First-principles data

| Compound | Symmetry | System | Functional | Remark | Result |
|---|---|---|---|---|---|
| IrLaSi | P213 | Ti at infinite dilution | r²SCAN | it replaces Si | dissolution energy at saturation 1.22 eV; volume change 8.0 Å³ per solute atom; solute magnetic moment 0.3 μB |
| Zr2Cu | I4/mmm | dilute Ge solute | r²SCAN | it replaces Cu | dissolution energy at saturation 1.07 eV; volume change 4.7 Å³ per solute atom |